DFT results

antimony triselenide in C2/m / rev-vdW-DF2 / unit cell volume (Z = 2): 271.3 Å³